Calculated properties

| crystal | symmetry | functional | result |
|---|---|---|---|
| La2AuAgSi2 | P-6m2 | PBEsol | cell volume (6 atoms) 135.8 Å³ |
| hexagonal Be12GeSi8B3C9N3 | P63cm | r2SCAN | conventional cell volume (Z = 2) 641.5 Å³; volume per atom 8.910 Å³ |
| orthorhombic TaNbN2 | Pmm2 | r2SCAN | conventional cell volume 43.37 Å³; number of formula units Z 1 |
| CuAu-ordered Ga2AsSb | P-4m2 | PBEsol | cell volume V 102.3 Å³; number of formula units Z 1; volume per atom 25.57 Å³ |
| cubic ordered Cr3Ga0.5Al0.5 | Pm-3 | r2SCAN | unit cell volume (8 atoms) 115.4 Å³ |
| trigonal ordered In0.5Ga0.5Te | P-3m1 | PBE+D3(BJ) | volume of the unit cell 521.4 Å³; number of atoms in the cell 16 |
| orthorhombic La4BiTe3 | Cmmm | PBEsol | cell volume (16 atoms) 532.6 Å³ |
| tetragonal Be2Zn2STe3 | P-4m2 | r2SCAN | cell volume V 185.7 Å³; number of formula units Z 1 |